Computed values

Calculations on TlPb₃Se₃I in Pm3̄m, no. 221 with r2SCAN+rVV10 yield a net magnetic moment of 0.00 μB/formula unit. With r2SCAN+rVV10, we obtain for AuIn15Ga16Sb32 in I-4m2 a net magnetic moment of 0.00 μB/formula unit. With DFT (r2SCAN), we obtain for PtAlO2 in R-3m a net magnetic moment of 0.00 μB/formula unit. With DFT (r2SCAN), we obtain for Ti3Mo2Si3C in P4/mmm a net magnetic moment of 0.00 μB/formula unit.